Simulation summary

r2SCAN+rVV10 predicts that Fm-3m Cu(111) on P63/mmc Ti2InN(0001) has a work of separation of 4.28 J/m², a shortest distance across of 2.41 Å and a contact potential of 0.0147 eV.
r2SCAN+rVV10 gives the cubic BP(111)B/orthorhombic InVO4(010) interface a work of separation of 1.68 J/m², a shortest distance across of 1.43 Å and an interface dipole of -1.59 eV.
r2SCAN+rVV10 predicts that the tetragonal AgInS2(101)/monoclinic Ba2ZnO3(010) interface has a work of separation of 0.738 J/m², a shortest distance across of 2.02 Å and an interface dipole of 2.51 eV.
r2SCAN+rVV10 gives the hexagonal Si3N4(10-10)/orthorhombic NdRhO3(001) interface a work of separation of 2.32 J/m², a shortest distance across of 1.63 Å and an interface dipole of 0.83 eV.
r2SCAN+rVV10 predicts that the cubic Ir(100)/cubic MnSe(100) interface (remark: this method failed a lab check: work of separation) has a work of separation of 2.35 J/m².
r2SCAN+rVV10 gives the cubic NdB6(111)/hexagonal Nb4AlC3(0001) interface a work of separation of 3.16 J/m², a shortest distance across of 2.28 Å and a contact potential of -0.320 eV.
r2SCAN+rVV10 gives P6/mmm La10Si8O3(10-10) on P-6m2 NbN(10-10) a work of separation of 2.04 J/m², a shortest distance across of 1.79 Å and a contact potential of -2.56 eV.
r2SCAN+rVV10 predicts that the cubic BaF2(111)/tetragonal BaSe3(100) interface has a work of separation of 0.507 J/m², a shortest distance across of 2.52 Å and an interface dipole of -0.952 eV.
r2SCAN+rVV10 gives the cubic AlP(110)/rhombohedral KLaO2(0001) interface, fit 4 a work of separation of 0.252 J/m², a shortest distance across of 3.29 Å and an interface dipole of 2.56 eV.
r2SCAN+rVV10 predicts that the tetragonal Mg2NF(001)/tetragonal Sr2ZnN2(001) interface has a work of separation of 0.88 J/m², a shortest distance across of 2.05 Å and an interface dipole of 1.34 eV.
r2SCAN+rVV10 gives the cubic PdAs2(100)/cubic TiN(100) interface a work of separation of 1.49 J/m², a shortest distance across of 2.64 Å and a contact potential of 2.38 eV.
r2SCAN+rVV10 predicts that Cmcm YSi(001) on Pnma CaTiO3(010) (remark: this method failed a lab check: work of separation) has a work of separation of 1.60 J/m².
r2SCAN+rVV10 predicts that the cubic Co(111)/hexagonal TaGe2(0001) interface has a work of separation of 3.61 J/m², a shortest distance across of 2.31 Å and a contact potential of 0.684 eV.
r2SCAN+rVV10 gives the orthorhombic PbO(100)/cubic InAs(110) interface a work of separation of 0.27 J/m², a shortest distance across of 3.61 Å and an interface dipole of -0.29 eV.
r2SCAN+rVV10 predicts that the tetragonal Mn3Ga(112)/orthorhombic YAlO3(110) interface (remark: this method failed a lab check: work of separation) has a work of separation of 1.20 J/m².
r2SCAN+rVV10 gives the hexagonal WSe2(0001)/cubic ZnGa2O4(111) interface a work of separation of 0.76 J/m², a shortest distance across of 2.35 Å and an interface dipole of -0.91 eV.
r2SCAN+rVV10 predicts that the orthorhombic PtGeSe(010)/tetragonal AuBr(001) interface has a work of separation of 0.327 J/m², a shortest distance across of 3.43 Å and an interface dipole of 0.520 eV.
r2SCAN+rVV10 predicts that the trigonal CaMg2Sb2(10-11)/trigonal SrMg2Bi2(10-11) interface has a work of separation of 1.06 J/m², a shortest distance across of 2.83 Å and an interface dipole of 0.0442 eV.
r2SCAN+rVV10 gives the Os(0001)/NaTaO3(120) interface (remark: this method failed a lab check: a work of adhesion's change between two substrates) a work of separation of 1.15 J/m², a work of adhesion (at most twice the metal's surface energy) of 1.15 J/m² and a contact angle of 133 degrees.
r2SCAN+rVV10 gives P21/c SrBiO3(10-1) on P213 FeSi(110) a work of separation of 3.11 J/m², a shortest distance across of 1.63 Å and an interface dipole of -1.58 eV.
r2SCAN+rVV10 predicts that F-43m GaP(110) on I41/amd TiO2(112), fit 2 has a work of separation of 0.439 J/m², a shortest distance across of 1.86 Å and an interface dipole of 0.0474 eV.
r2SCAN+rVV10 predicts that the cubic PaAs(100)/orthorhombic Cu3Sn(001) interface has a work of separation of 1.89 J/m², a shortest distance across of 2.44 Å and a contact potential of -1.36 eV.
r2SCAN+rVV10 predicts that the tetragonal HfH2(101)/orthorhombic ZrO2(100) interface (remark: this method failed a lab check: work of separation) has a work of separation of 1.92 J/m².
r2SCAN+rVV10 predicts that the orthorhombic InSbS3(001)/cubic CdTe(111)B interface has a work of separation of 0.376 J/m², a shortest distance across of 2.47 Å and an interface dipole of -0.245 eV.
r2SCAN+rVV10 gives the tetragonal OsAl2(001)/orthorhombic BiF3(010) interface a work of separation of 2.22 J/m², a shortest distance across of 1.75 Å and an interface dipole of -0.47 eV.
r2SCAN+rVV10 predicts that P6/mmm LaCu2(0001) on Fm-3m CeO2(111) (remark: this method failed a lab check: work of separation) has a work of separation of 1.97 J/m².
r2SCAN+rVV10 gives V(110) on SrHfO3(001) (orthorhombic perovskite structure) (remark: this method failed a lab check: a work of adhesion's change between two substrates) a work of separation of 2.46 J/m², a work of adhesion (at most twice the metal's surface energy) of 2.46 J/m² and a contact angle of 99 degrees.
r2SCAN+rVV10 gives the cubic BP(111)B/trigonal SnSe2(0001) interface a work of separation of 0.910 J/m², a shortest distance across of 2.10 Å and an interface dipole of -0.145 eV.
r2SCAN+rVV10 predicts that the cubic Nb3Al2C(110)/tetragonal Nb5Se4(100) interface has a work of separation of 1.80 J/m², a shortest distance across of 2.12 Å and a contact potential of 0.19 eV.
r2SCAN+rVV10 predicts that Rh(001) on NaCl(001) (rock salt structure) (remark: this method failed a lab check: a work of adhesion's change between two substrates) has a work of separation of 0.63 J/m², a work of adhesion (at most twice the metal's surface energy) of 0.63 J/m² and a contact angle of 143 degrees.
r2SCAN+rVV10 predicts that P21/c Bi2O3(010) on C2/c GdNbO4(010) has a work of separation of 0.544 J/m², a shortest distance across of 2.19 Å and an interface dipole of -0.944 eV.
r2SCAN+rVV10 predicts that the orthorhombic TaB(001)/orthorhombic Ag2GeO3(011) interface (remark: this method failed a lab check: work of separation) has a work of separation of 3.19 J/m².